monoclinic Rb2TlPuCl6 (P21/c, no. 14) / r2SCAN+U / zz component of the Rb electric-field-gradient tensor in its principal axis system 1.90 ×10²¹ V/m² / ηQ(Rb) 0.95 / abs(CQ) for Rb 6.12 MHz / highest ν_NQR(Rb) 3.49 MHz / zz component of the Tl electric-field-gradient tensor in its principal axis system -3.32 ×10²¹ V/m² / ηQ(Tl) 0.62
cubic La4Pd12Au (Im-3m, no. 229) / r²SCAN / unscreened plasma frequency 3.58 eV / rms electron group velocity at EF 6.66 ×10⁵ m/s / ρλ 26.4 ×10⁻¹⁶ Ω m²
CsPrMo2O8 (Pccm) / HSE (remark: 4f levels left out) / theoretical bandgap 5.09 eV
tetragonal TaNiCu2 (P4/mmm, no. 123) / HSE / lowest q = 0 optical phonon frequency ν_opt (minus sign if imaginary) 133.1 cm-1
tetragonal WNi3Zn2 (P4/mmm, no. 123) / r²SCAN / bulk modulus B0 199 GPa
gold(001)/strontium orthotitanate (001) stack / r2SCAN+rVV10 (remark: this method failed a lab check: a work of adhesion's change between two substrates) / work of separation (WoS) 0.890 J/m2 / Wad (capped at 2γ_metal) 0.888 J/m2 / contact angle θ 111 deg
monoclinic Ca2AcNbO6 (Pc, no. 7) / r²SCAN / formation enthalpy -3.35 eV per atom
orthorhombic V12CrSi3 (Pmmm, no. 47), (010) facet / r²SCAN / surface energy per unit area 2.58 J/m2
trigonal Sr2CaTe3 (P-3m1, no. 164) / GW (G0W0 from PBE) / theoretical minimum vertical band gap 3.772 eV
CaRh2PdB (P4/mmm) / r²SCAN / magnetic moment per atom 0.10 μ_B/atom
rhombohedral Mn3V(PO4)6 (R3, no. 146), (10-11) facet, top layer O (out of PO), then O, P (out of PO) and 2 O / r²SCAN (remark: The work function lies outside the usual range, so it may be wrong) / WF 9.03 eV
Ti3Sn (Pm-3m), (100) surface, ending in TiSn over 2 Ti / r²SCAN / WF 4.00 eV
Sc substituting for Ni at the NiSi(010)/Si(001) interface, 1.69×10¹⁴ atoms/cm² / HSE (remark: another sort of site lies lower; a lone dopant may differ; an idealized interface; the same calculation in r2SCAN failed its lab check) / electron injection barrier at the contact 0.50 eV / ΦBp 0.65 eV
monoclinic AgInSn (Cm, no. 8) / r²SCAN / intensity reflection coefficient at 450 nm 75 % / intensity reflection coefficient at 550 nm 75 % / intensity reflection coefficient at 633 nm 75 % / intensity reflection coefficient at 650 nm 75 %
V6SnSb (Pm-3) / PBEsol + SOC / plasma frequency 2.8 eV / Fermi-surface rms of the electron group velocity 0.23 ×10⁶ m/s / spin-summed density of states at the Fermi energy 0.82 per eV per atom / electron-phonon coupling parameter λep 0.62 / electron-phonon coupling parameter for transport 0.60 / phonon energy ħω where cumulative λtr(ω) reaches λtr/2 26 meV
tetragonal CoFeAlS4 (P4122, no. 91) / HSE / theoretical smallest valence-to-conduction band separation at the same k-point 2.16 eV
cubic Ni2SiO4 (Fd-3m, no. 227), under biaxial strain of +0.8% in the (110) plane / HSE / lowest q = 0 optical phonon frequency ν_opt (minus sign if imaginary) 162.1 cm-1
CuGa3As2Te2 (P-4m2) / HSE / theoretical smallest valence-to-conduction band separation at the same k-point 0.84 eV / theoretical SOC-corrected band gap 0.67 eV / density ρ 5.59 g/cc / energy above the lowest-energy combination of other phases 17 meV atom⁻¹
hexagonal YbPdAs (P-62m, no. 189) / r²SCAN / centre of gravity of the occupied As 4s states with respect to the Fermi energy -11.37 eV / number of 4p electrons per arsenic atom in filled states 3.6 / centre of gravity of the occupied As 4p states with respect to the Fermi energy -3.37 eV
orthorhombic Sr(N3)2 (Fddd, no. 70), (001) facet, top layer a half-occupied layer of N, then Sr, from the bulk band edges / HSE / conduction band minimum below the vacuum level 3.21 eV
BiVO4 (Pbcn), interstitial H, in the growth that favours it most / r2SCAN with HSE06 band edges / defect formation energy at mid-gap -0.04 eV
hexagonal MoBr3 (P63/mcm, no. 193) / r2SCAN+U+rVV10 and HSE06 / wavenumber of the highest-lying longitudinal polar phonon 263 cm-1
Ag2CrO4 (Fd-3m) / r2SCAN + SOC (remark: The undoped crystal's own electrons and holes change the coefficient by 10 μV/K or more up to 10¹⁸ per cm³ at 900 K, and the second set's often at heavier doping and lower temperature too. Those values hang on the gap, and on giving electrons and holes the same relaxation time. r2SCAN usually makes a gap too narrow. HSE06 gives these bands a gap of 2.42 eV) / undoped electrical conductivity over relaxation time at 900 K 0.0024 ×10¹⁸ per Ω m s
monoclinic Ba3Pd4In2 (C2/m, no. 12) / r²SCAN / (ρλ)_max (worst transport axis) 50.3 ×10⁻¹⁶ Ω m²